Computed values

Q: What does r2SCAN+rVV10 give for ScSnTe3 (P21/m)?
A: The DOS at E_F with SOC is 0.61 per eV per atom.

Q: What does DFT-HSE06 give for rhombohedral perovskite BiAlO3?
A: The theoretical direct band gap is 4.14 eV, the theoretical band gap with SOC is 3.71 eV and the theoretical E_g^dir (with SOC) is 3.72 eV.